Computed values

r2SCAN+rVV10 predicts that Sr2HfTe4 [Pbam] has an energy above the ground-state hull of 86 meV/atom, a cohesive energy of 4.44 eV atom⁻¹, a density of 5.92 g/cm³ and a SOC-corrected formation energy of -1.492 eV atom⁻¹.

r2SCAN+rVV10 shifted to the HSE06 gap predicts that KCaPuBr6 [P-31c, No. 163] has a static index of refraction (electronic only) of 1.67, a high-frequency dielectric constant of 2.80, a 589 nm refractive index of 1.70, a birefringence Δn at long wavelengths of 0.021, a refractive-index anisotropy at 589 nm of 0.023 and an Abbe coefficient of 45.

DFT (r2SCAN) predicts that V6MnFe [P4/mmm, No. 123] has a spontaneous magnetization of 0.24 T and a spin polarization at the Fermi level of -53 %.

DFT (r2SCAN) gives Mn2TeSe2 [Immm, No. 71] a V_zz(Se) of 7.88 ×10²¹ V/m² and a Se-site field-gradient asymmetry parameter of 0.49.

hybrid DFT (HSE06) gives MgY2Pd3 [P4/mmm, No. 123] a lowest zone-center optical phonon frequency (negative if imaginary) of 65.27 cm-1.

DFT (r2SCAN) gives SrB4O7 [Pmn21, No. 31] a STH binding energy of 1.01 eV and a single-particle level of the hole polaron measured from the VBM of 2.48 eV.

DFT (r2SCAN) gives FeCoIr6 [P4/mmm, No. 123] a ρλ along the worst axis of 12.2 ×10⁻¹⁶ Ω m².

DFT (r2SCAN) predicts that Y3Au2 [P4/mbm, No. 127] has an unscreened free-carrier plasma energy ħω_p of 2.17 eV, a minimum unscreened plasma energy over polarizations of 1.94 eV, an energy of the lowest plasmon mode of 3.29 eV, a transparency window width above the plasmon energy of 0.00 eV, a −Re(ε)/Im(ε) at a wavelength of 633 nm of 0.71 and a solar absorptance at zero transmittance of 37 %.

hybrid DFT (HSE06) gives a missing barium atom in BaZnO2 [P3121, No. 152] a trap level E_t − E_v (2-/-) of 0.64 eV and a trap depth E_c − E_t (2-/-) of 3.30 eV.

r2SCAN+U predicts that Mn7CrO16 [P2/m, No. 10] has a dE_g/dP of -6.0 meV/GPa, a calculated band gap volume deformation potential of 0.68 eV, a logarithmic volume derivative of the magnetic moment of 0.59 and a bulk modulus of 112 GPa.

r2SCAN+rVV10 shifted to the HSE06 gap gives Ca4SbI5 [C2/m, No. 12] a refractive index at 589 nm at 35° to the c axis of 2.27, a RI at 589 nm (vibration direction 21° from a) of 2.29 and a n (E ∥ b, λ = 589 nm) of 2.43.

hybrid DFT (HSE06) predicts that La2CuTiO6 [P21/m, No. 11] has a calculated band gap of 3.1 eV.

r2SCAN shifted to the HSE06 gap gives Cu2Zn(SO3)2·2H2O [P21/c] a direct absorption onset at α = 1 μm⁻¹ of 5.71 eV, a calculated excess of the optical onset over the energy gap of 0.19 eV, a direct absorption onset at α = 10 μm⁻¹ of 5.78 eV, a direct optical absorption coefficient α at λ = 589 nm of 0.00 per μm and a theoretical maximum power conversion efficiency of a 0.5 μm thick solar cell from direct absorption of 0.0 %.

r2SCAN+rVV10 predicts that In6SnBi2 [C2/m, No. 12] has a V_zz(Sn) of -13.7 ×10²¹ V/m², a Sn-site field-gradient asymmetry parameter of 0.84, a V_zz(Bi) of 18.9 ×10²¹ V/m², a Bi-site field-gradient asymmetry parameter of 0.44, a magnitude of the Bi quadrupole coupling constant of 193 MHz and a highest-frequency Bi NQR line of 31.7 MHz.

r2SCAN + spin-orbit coupling predicts that NaRaBS3 [C2/m, No. 12] has a bandgap (r2SCAN, SOC included) of 2.76 eV.

DFT (r2SCAN) gives the (20-1) surface of Ni5Sb2 [C2/m] (ending in NiSb over Ni3Sb) a half the trace of the surface stress tensor (tensile positive) of 2.4 N/m.

DFT (r2SCAN) gives YScS3 [Pnma, No. 62] a rigidity modulus of 39 GPa and a Young's modulus E of 100 GPa.

hybrid DFT (HSE06) gives Sr5Ru2N7 [P-1, No. 2] a largest absolute integrated magnetization in any Ru atomic sphere of 0.75 Bohr magnetons and a largest absolute integrated magnetization in any N atomic sphere of 0.13 Bohr magnetons.

DFT (r2SCAN) gives YAsP4 [P21/m, No. 11] an upper limit of the phonon spectrum of 495 cm-1, a phonon band center of 254 cm-1, a Debye temperature from the mean lattice vibrational frequency of 488 K, a largest phonon band gap of 55 cm-1, a zero-point vibrational energy of 47.3 meV/atom and a specific heat c_v at 298 K of 0.449 J/(g K).

DFT (r2SCAN) predicts that Os2Al3 [I4/mmm, No. 139] has an optical absorption per unit volume of a small spherical particle in water between 400 and 700 nm of 7.8 μm²/μm³ and an optical absorption per unit volume of a small spherical particle in water between 700 and 1350 nm of 11 μm²/μm³.

DFT (r2SCAN) gives Mn3Fe2Si3 [P63/mcm, No. 193] (remark: without LO-TO splitting) a highest Γ-point phonon frequency of 429 cm-1.

HSE06, as a correction to r2SCAN+rVV10 gives the (10-10) surface of In2MoO6 [P321] (remark: a learned potential puts a cut that couldn't be used 0.15 J/m² lower) a surface IP_HSE06 of 9.08 eV and an electron affinity χ of the lowest-energy surface calculated with HSE06 of 5.69 eV.

r2SCAN+U+rVV10 predicts that LiFe3Cl9 [Cc, No. 9] has a mean atomic volume of 28 Å^3/atom.

DFT (r2SCAN) predicts that SrIrGa5 [P4/mmm, No. 123] has a nearest-neighbour Ir–Ga distance of 2.57 angstrom, a first-neighbor distance r(Ga–Ga) of 2.64 angstrom and a nearest-neighbour Sr–Ga distance of 3.11 angstrom.